{"compound": "Tl₂CdSnS₄", "space_group": "I4̄2m, No. 121", "method": "r2SCAN+rVV10", "vibrational free energy F_vib at T = 50 K [meV per atom]": 25, "vibrational free energy F_vib at T = 100 K [meV per atom]": 17, "vibrational free energy F_vib at T = 200 K [meV per atom]": -11, "vibrational free energy F_vib at T = 298 K [meV per atom]": -51, "vibrational free energy F_vib at T = 600 K [meV per atom]": -214, "vibrational free energy F_vib at T = 1000 K [meV per atom]": -490}
{"compound": "Tl₂Sr₃I₈", "space_group": "C2/m, No. 12", "method": "r2SCAN+rVV10", "vibrational free energy F_vib at T = 50 K [meV per atom]": 9, "vibrational free energy F_vib at T = 100 K [meV per atom]": -4, "vibrational free energy F_vib at T = 200 K [meV per atom]": -46, "vibrational free energy F_vib at T = 298 K [meV per atom]": -99, "vibrational free energy F_vib at T = 600 K [meV per atom]": -309, "vibrational free energy F_vib at T = 1000 K [meV per atom]": -648}
{"compound": "FeV(PO₄)₂F₂", "space_group": "P1̄, No. 2", "method": "r2SCAN+U", "vibrational free energy F_vib at T = 50 K [meV per atom]": 87, "vibrational free energy F_vib at T = 100 K [meV per atom]": 86, "vibrational free energy F_vib at T = 200 K [meV per atom]": 79, "vibrational free energy F_vib at T = 298 K [meV per atom]": 65, "vibrational free energy F_vib at T = 600 K [meV per atom]": -8, "vibrational free energy F_vib at T = 1000 K [meV per atom]": -158}
{"compound": "BaBi₂O₆", "space_group": "Fddd, No. 70", "method": "r²SCAN", "vibrational free energy F_vib at T = 50 K [meV per atom]": 56, "vibrational free energy F_vib at T = 100 K [meV per atom]": 53, "vibrational free energy F_vib at T = 200 K [meV per atom]": 39, "vibrational free energy F_vib at T = 298 K [meV per atom]": 17, "vibrational free energy F_vib at T = 600 K [meV per atom]": -89, "vibrational free energy F_vib at T = 1000 K [meV per atom]": -285}
{"compound": "LiCa₃SbO₆", "space_group": "R3̄c, No. 167", "method": "r²SCAN", "vibrational free energy F_vib at T = 50 K [meV per atom]": 60, "vibrational free energy F_vib at T = 100 K [meV per atom]": 59, "vibrational free energy F_vib at T = 200 K [meV per atom]": 49, "vibrational free energy F_vib at T = 298 K [meV per atom]": 31, "vibrational free energy F_vib at T = 600 K [meV per atom]": -61, "vibrational free energy F_vib at T = 1000 K [meV per atom]": -239}
{"compound": "La₂MnCuAs₂O₂", "space_group": "P4̄m2, No. 115", "method": "r²SCAN", "vibrational free energy F_vib at T = 50 K [meV per atom]": 36, "vibrational free energy F_vib at T = 100 K [meV per atom]": 32, "vibrational free energy F_vib at T = 200 K [meV per atom]": 14, "vibrational free energy F_vib at T = 298 K [meV per atom]": -15, "vibrational free energy F_vib at T = 600 K [meV per atom]": -144, "vibrational free energy F_vib at T = 1000 K [meV per atom]": -374}
{"compound": "Sn₃SbF₉", "space_group": "Pbcm, No. 57", "method": "r²SCAN", "vibrational free energy F_vib at T = 50 K [meV per atom]": 37, "vibrational free energy F_vib at T = 100 K [meV per atom]": 32, "vibrational free energy F_vib at T = 200 K [meV per atom]": 12, "vibrational free energy F_vib at T = 298 K [meV per atom]": -18, "vibrational free energy F_vib at T = 600 K [meV per atom]": -152, "vibrational free energy F_vib at T = 1000 K [meV per atom]": -388}
{"compound": "Rb₂NaRhCl₆", "space_group": "P3̄m1, No. 164", "method": "r2SCAN+rVV10", "vibrational free energy F_vib at T = 50 K [meV per atom]": 28, "vibrational free energy F_vib at T = 100 K [meV per atom]": 23, "vibrational free energy F_vib at T = 200 K [meV per atom]": 0.0, "vibrational free energy F_vib at T = 298 K [meV per atom]": -33, "vibrational free energy F_vib at T = 600 K [meV per atom]": -180, "vibrational free energy F_vib at T = 1000 K [meV per atom]": -433}
{"compound": "Ba2Pd(AsO4)2", "space_group": "C2/m", "method": "r²SCAN", "vibrational free energy F_vib at T = 50 K [meV per atom]": 65, "vibrational free energy F_vib at T = 100 K [meV per atom]": 62, "vibrational free energy F_vib at T = 200 K [meV per atom]": 49, "vibrational free energy F_vib at T = 298 K [meV per atom]": 28, "vibrational free energy F_vib at T = 600 K [meV per atom]": -72, "vibrational free energy F_vib at T = 1000 K [meV per atom]": -259}
{"compound": "InCrSbO6", "space_group": "P42nm", "method": "r2SCAN+U", "vibrational free energy F_vib at T = 50 K [meV per atom]": 71, "vibrational free energy F_vib at T = 100 K [meV per atom]": 70, "vibrational free energy F_vib at T = 200 K [meV per atom]": 63, "vibrational free energy F_vib at T = 298 K [meV per atom]": 49, "vibrational free energy F_vib at T = 600 K [meV per atom]": -30, "vibrational free energy F_vib at T = 1000 K [meV per atom]": -189}
{"compound": "CsAgBr₂", "space_group": "P4/nmm, No. 129", "method": "r2SCAN+rVV10", "vibrational free energy F_vib at T = 50 K [meV per atom]": 11, "vibrational free energy F_vib at T = 100 K [meV per atom]": -1, "vibrational free energy F_vib at T = 200 K [meV per atom]": -40, "vibrational free energy F_vib at T = 298 K [meV per atom]": -92, "vibrational free energy F_vib at T = 600 K [meV per atom]": -294, "vibrational free energy F_vib at T = 1000 K [meV per atom]": -622}
{"compound": "CrMo₂Se₂S₄", "space_group": "R3m, No. 160", "method": "r2SCAN+rVV10", "vibrational free energy F_vib at T = 50 K [meV per atom]": 48, "vibrational free energy F_vib at T = 100 K [meV per atom]": 46, "vibrational free energy F_vib at T = 200 K [meV per atom]": 35, "vibrational free energy F_vib at T = 298 K [meV per atom]": 14, "vibrational free energy F_vib at T = 600 K [meV per atom]": -88, "vibrational free energy F_vib at T = 1000 K [meV per atom]": -282}
{"compound": "Sr₆ScCr(BO₃)₆", "space_group": "R3̄, No. 148", "method": "r2SCAN+U", "vibrational free energy F_vib at T = 50 K [meV per atom]": 89, "vibrational free energy F_vib at T = 100 K [meV per atom]": 88, "vibrational free energy F_vib at T = 200 K [meV per atom]": 80, "vibrational free energy F_vib at T = 298 K [meV per atom]": 65, "vibrational free energy F_vib at T = 600 K [meV per atom]": -13, "vibrational free energy F_vib at T = 1000 K [meV per atom]": -167}
{"compound": "Li2ZnSiO4", "space_group": "Pmn21", "method": "r²SCAN", "vibrational free energy F_vib at T = 50 K [meV per atom]": 85, "vibrational free energy F_vib at T = 100 K [meV per atom]": 84, "vibrational free energy F_vib at T = 200 K [meV per atom]": 78, "vibrational free energy F_vib at T = 298 K [meV per atom]": 66, "vibrational free energy F_vib at T = 600 K [meV per atom]": -2, "vibrational free energy F_vib at T = 1000 K [meV per atom]": -145}
{"compound": "Ba2Ge", "space_group": "Pnma", "method": "r²SCAN", "vibrational free energy F_vib at T = 50 K [meV per atom]": 13, "vibrational free energy F_vib at T = 100 K [meV per atom]": 3, "vibrational free energy F_vib at T = 200 K [meV per atom]": -33, "vibrational free energy F_vib at T = 298 K [meV per atom]": -81, "vibrational free energy F_vib at T = 600 K [meV per atom]": -272, "vibrational free energy F_vib at T = 1000 K [meV per atom]": -586}
{"compound": "NaAgF4", "space_group": "I4/mcm", "method": "r²SCAN", "vibrational free energy F_vib at T = 50 K [meV per atom]": 47, "vibrational free energy F_vib at T = 100 K [meV per atom]": 45, "vibrational free energy F_vib at T = 200 K [meV per atom]": 30, "vibrational free energy F_vib at T = 298 K [meV per atom]": 7, "vibrational free energy F_vib at T = 600 K [meV per atom]": -105, "vibrational free energy F_vib at T = 1000 K [meV per atom]": -311}